When Ca4Au3Sb (I4/mmm, no. 139) is calculated with r²SCAN, the bulk modulus is 52 GPa.
When TiO2 (titanium dioxide) (Pnma, no. 62) is calculated with r²SCAN, the bulk modulus is 24 GPa. In the lab, TiO2 (rutile, P42/mnm) shows a bulk modulus of 215.5 GPa (adiabatic, ultrasonic).